Calculated properties

We ran PET-OMat-S (machine-learned potential) on rock salt CrN (remark: not the ground state) and found that its volume of the unit cell is 70.35 Å³ and its number of atoms in the cell is 8.
When Ge3Sn3N8 (P-6) is calculated with PET-MAD-S 1.6 (machine-learned potential), the conventional cell volume is 200.7 Å³ and the number of atoms in the cell is 14.
When CaAl2Se4 (I-4) is calculated with r2SCAN+rVV10, the cell volume is 362.0 Å³ and the number of formula units Z is 2.
We ran r²SCAN on zircon-type ErVO4 and found that its cell volume (Z = 4) is 310.8 Å³.
When Al3P2As (P3m1) is calculated with GFN1-xTB (tight binding), the unit-cell volume (Z = 1) is 128.7 Å³.
When NpNi2Ge2 (I4/mmm) is calculated with SevenNet-l3i5 (machine-learned potential) (remark: not the ground state), the unit-cell volume (Z = 2) is 162.8 Å³.
We ran HISS on Ag2CdSnS4 (Pm) and found that its unit cell volume is 199.2 Å³ and its number of formula units Z is 1.
When Mg2Pt (Pnma) is calculated with r²SCAN, the cell volume (12 atoms) is 209.0 Å³ and the volume per atom is 17.42 Å³.